Computed values

With r2SCAN meta-GGA, we obtain for Sr$_{2}$MgIn$_{12}$ (P4/nbm) an E$_{f}$ of -0.3 eV/atom.
With r²SCAN+rVV10, we obtain for C$_{18}$H$_{10}$BF$_{2}$N$_{3}$ (P$\bar{1}$) an E$_{f}$ of -0.2 eV/atom.
With r2SCAN meta-GGA, we obtain for La$_{3}$Au$_{2}$In (P4/mmm) an E$_{f}$ of -0.8 eV/atom.
Calculations on C$_{17}$H$_{38}$N$_{4}$O$_{3}$ (P1) with r²SCAN+rVV10 yield an E$_{f}$ of -0.2 eV/atom.
With DFT (PBEsol), we obtain for HgCu7 (Fm-3m) an E$_{f}$ of 0.1 eV/atom.
Calculations on RhIrZnSn (F$\bar{4}$3m) with r2SCAN meta-GGA yield an E$_{f}$ of -0.3 eV/atom.
Calculations on CaPtP (I4$_{1}$md) with TM yield an E$_{f}$ of -1.1 eV/atom.
With vdW-DF3-opt2, we obtain for Nb3ReS8 (R3m) an E$_{f}$ of -1.2 eV/atom.
With r²SCAN+U, we obtain for Cs2CuFe3F12 (P-1) an E$_{f}$ of -2.6 eV/atom.
Calculations on Lu$_{3}$PtAu$_{2}$Sn$_{3}$ (Imm2) with DFT (PBEsol) yield an E$_{f}$ of -0.9 eV/atom.
Calculations on LuScPdB$_{3}$C$_{3}$Bi (R3) with r2SCAN meta-GGA yield an E$_{f}$ of -0.5 eV/atom.
Calculations on Cs2SI4Br2 (I4/mmm) with PET-MAD-S 1.6 (machine-learned potential) yield an E$_{f}$ of -1.0 eV/atom.
With r2SCAN meta-GGA, we obtain for AuHf$_{4}$N$_{3}$ (P6$_{3}$/mmc) an E$_{f}$ of -1.5 eV/atom.
With r2SCAN meta-GGA, we obtain for Cu$_{6}$AuZn (P$\bar{6}$m2) an E$_{f}$ of 0.0 eV/atom.
With WC, we obtain for alpha-La$_{2}$W$_{2}$O$_{9}$ (remark: doubtful: it includes the strain energy of another functional's geometry) an E$_{f}$ of -2.9 eV/atom. Measurements on it find a formation enthalpy of -3707 kJ/mol, or -2.955 eV/atom.
With SevenNet-l3i5 (machine-learned potential), we obtain for LaInSb2Te6 (Imm2) an E$_{f}$ of -0.4 eV/atom.